DFT results

| Formula | Space group | Method | Heat capacity at constant volume (50 K) [J/(mol K)] | Heat capacity at constant volume (100 K) [J/(mol K)] | Heat capacity at constant volume (200 K) [J/(mol K)] | Heat capacity at constant volume (298 K) [J/(mol K)] | Heat capacity at constant volume (600 K) [J/(mol K)] | Heat capacity at constant volume (1000 K) [J/(mol K)] |
|---|---|---|---|---|---|---|---|---|
| AlGa2MnS6 | #15 | r²SCAN | 47 | 117 | 194 | 221 | 242 | 247 |